- Ti4Cu3Zn2 (C2/m): r2SCAN bulk resistivity times mean free path along the axis where the product is largest 27.6 ×10⁻¹⁶ Ω m²